Computed values

crystal & symmetry & functional & result \\
\hline
Cd4Se3Te & R-3m & HSE06 & volume of the unit cell (hexagonal axes) 581.1 Å³; number of atoms in the cell 24; volume per atom 24.21 Å³ \\
TaSi4C5 & P3m1 & GFN1-xTB (tight binding) & volume of the unit cell 118.0 Å³; number of atoms in the cell 10 \\
Al$_{5}$Be$_{4}$Ni$_{3}$O$_{16}$ & P1, no. 1 & HSE06 & volume of the unit cell 230.4 Å³; number of atoms in the cell 28 \\
Au$_{2}$HfTi & P4mm, no. 99 & r²SCAN+SOC & volume of the unit cell 71.84 Å³; number of atoms in the cell 4 \\
Tl6Ti2O6S & C2/m & r2SCAN & volume of the unit cell (30 atoms) 696.6 Å³ \\
C$_{2}$HfZr$_{2}$ & P3m1, no. 156 & PET-OMat-S (machine-learned potential) & volume of the unit cell 157.5 Å³; number of formula units Z 2 \\
LiMgGa3As4 & P-43m & HSE06+D3 & volume of the unit cell 189.4 Å³; number of formula units Z 1; volume per atom 21.04 Å³ \\
Cd$_{6}$Hg$_{2}$Se$_{5}$Te$_{3}$ & P3m1, no. 156 & PET-OMat-S+D3(BJ) (machine-learned potential) & volume of the unit cell 497.3 Å³; number of formula units Z 1 \\
AlBN$_{2}$ & P$\bar{6}$m2, no. 187 & rev-vdW-DF2 & volume of the unit cell (Z = 1) 49.42 Å³ \\
Fe2IrPd2Ni3 & Pmm2 & PET-OMat-S (machine-learned potential) & volume of the unit cell (8 atoms) 102.3 Å³ \\
BrI$_{5}$MnRb$_{2}$ & I4mm, no. 107 & SevenNet-l3i5 (machine-learned potential) & volume of the unit cell 713.5 Å³; number of formula units Z 2 \\
Ag$_{2}$AuTaTe$_{4}$ & P$\bar{4}$2m, no. 111 & r²SCAN+rVV10 & volume of the unit cell 250.2 Å³; number of formula units Z 1 \\
cubic aluminum nitride & F$\bar{4}$3m, no. 216 & PBE+D3(BJ) & volume of the unit cell 83.15 Å³; number of atoms in the cell 8; volume per atom 10.39 Å³ \\
Be$_{2}$LiMnN$_{4}$ & Pmn2$_{1}$, no. 31 & PBE & volume of the unit cell 144.0 Å³; number of formula units Z 2; volume per atom 9.000 Å³ \\
AlInS$_{4}$Zn & I$\bar{4}$, no. 82 & PET-OMAD-S (machine-learned potential) & volume of the unit cell 309.2 Å³; number of atoms in the cell 14 \\
AsGeTe$_{3}$ & R$\bar{3}$, no. 148 & HSE06 & volume of the unit cell (hexagonal axes) 1118 Å³; number of atoms in the cell 30 \\